spinel MgRh2O4 (#227) was studied in r2SCAN, where its one-dimensional r.m.s. amplitude of vibration of magnesium atoms at 0 K equals 0.049 Å, its one-dimensional r.m.s. amplitude of vibration of rhodium atoms at 0 K equals 0.029 Å and its one-dimensional r.m.s. amplitude of vibration of oxygen atoms at 0 K equals 0.050 Å.
rhombohedral Ac2SiI2 (#166) was studied in r2SCAN+rVV10, where its one-dimensional r.m.s. amplitude of vibration of actinium atoms at 0 K equals 0.034 Å, its one-dimensional r.m.s. amplitude of vibration of silicon atoms at 0 K equals 0.055 Å and its one-dimensional r.m.s. amplitude of vibration of iodine atoms at 0 K equals 0.046 Å.
Within r2SCAN, marcasite-type ruthenium diantimonide is found to have a one-dimensional r.m.s. amplitude of vibration of ruthenium atoms at 0 K of 0.032 Å and a one-dimensional r.m.s. amplitude of vibration of antimony atoms at 0 K of 0.032 Å.
orthorhombic PdCr2O6 (#58) was studied in r2SCAN+U, where its one-dimensional r.m.s. amplitude of vibration of palladium atoms at 0 K equals 0.028 Å, its one-dimensional r.m.s. amplitude of vibration of chromium atoms at 0 K equals 0.036 Å and its one-dimensional r.m.s. amplitude of vibration of oxygen atoms at 0 K equals 0.051 Å.
trigonal Li3CeSb2 (#164) was studied in r2SCAN, where its one-dimensional r.m.s. amplitude of vibration of lithium atoms at 0 K equals 0.097 Å, its one-dimensional r.m.s. amplitude of vibration of cerium atoms at 0 K equals 0.037 Å and its one-dimensional r.m.s. amplitude of vibration of antimony atoms at 0 K equals 0.039 Å.
trigonal ordered W0.5Mo0.5TeSe (#156) was studied in r2SCAN+rVV10, where its one-dimensional r.m.s. amplitude of vibration of tungsten atoms at 0 K equals 0.029 Å, its one-dimensional r.m.s. amplitude of vibration of molybdenum atoms at 0 K equals 0.033 Å, its one-dimensional r.m.s. amplitude of vibration of tellurium atoms at 0 K equals 0.033 Å and its one-dimensional r.m.s. amplitude of vibration of selenium atoms at 0 K equals 0.037 Å.
Within r2SCAN+U, rhombohedral Ba2MnB6O12 (#148) is found to have a one-dimensional r.m.s. amplitude of vibration of barium atoms at 0 K of 0.038 Å, a one-dimensional r.m.s. amplitude of vibration of manganese atoms at 0 K of 0.045 Å, a one-dimensional r.m.s. amplitude of vibration of boron atoms at 0 K of 0.055 Å and a one-dimensional r.m.s. amplitude of vibration of oxygen atoms at 0 K of 0.062 Å.
gamma-trizinc diphosphate was studied in r2SCAN, where its one-dimensional r.m.s. amplitude of vibration of zinc atoms at 0 K equals 0.045 Å, its one-dimensional r.m.s. amplitude of vibration of phosphorus atoms at 0 K equals 0.041 Å and its one-dimensional r.m.s. amplitude of vibration of oxygen atoms at 0 K equals 0.060 Å.
2H-LiNbS2 (#194) was studied in r2SCAN, where its one-dimensional r.m.s. amplitude of vibration of lithium atoms at 0 K equals 0.094 Å, its one-dimensional r.m.s. amplitude of vibration of niobium atoms at 0 K equals 0.032 Å and its one-dimensional r.m.s. amplitude of vibration of sulfur atoms at 0 K equals 0.045 Å.
orthorhombic TiW (#38) was studied in r2SCAN, where its one-dimensional r.m.s. amplitude of vibration of titanium atoms at 0 K equals 0.042 Å and its one-dimensional r.m.s. amplitude of vibration of tungsten atoms at 0 K equals 0.028 Å.
Within r2SCAN+rVV10, Cs2HfI6 (Fm-3m) is found to have a one-dimensional r.m.s. amplitude of vibration of cesium atoms at 0 K of 0.056 Å, a one-dimensional r.m.s. amplitude of vibration of hafnium atoms at 0 K of 0.039 Å and a one-dimensional r.m.s. amplitude of vibration of iodine atoms at 0 K of 0.051 Å.
inverse spinel magnesium orthostannate (#74) was studied in r2SCAN, where its one-dimensional r.m.s. amplitude of vibration of magnesium atoms at 0 K equals 0.049 Å, its one-dimensional r.m.s. amplitude of vibration of tin atoms at 0 K equals 0.030 Å and its one-dimensional r.m.s. amplitude of vibration of oxygen atoms at 0 K equals 0.052 Å.